vdW-DF-cx predicts that IrMo₂Si₃ (P4/mmm) has a density of electronic states g(E) within roughly 0.2 eV on either side of the Fermi level of 0.635 states/eV per atom.